Calculated properties

When Cr2TiTe6 (C2/m) is calculated with r2SCAN+rVV10, the M_tot (monolayer) is 5.41 μB per formula unit, the out-of-plane distance between a layer's outermost nuclei is 3.50 Å, the single-layer strain on separation from the parent crystal is -1.7 %, the interlayer d-spacing of the bulk is 6.65 Å and the minimum interlayer atom–atom distance is 3.90 Å.